Calculated properties

Formula & Space group & Theory & Total magnetic moment per formula unit [μB] \\
\hline
GaVO3 & R3c, No. 161 & r2SCAN+U & 2.0 \\
Mo13Mn3 & Amm2, No. 38 & r²SCAN & 1.9 \\
ArFeF4 & P2_1/c, No. 14 & r2SCAN+U & 0.00 \\
K2H(NH2) & Pnna, No. 52 & HSE & 0.00 \\